HfCoNi in Imma, 1 + 1 superlattice by DFT (PBE) -> mean bond length at the Co site for 6-fold coordination 2.442 Å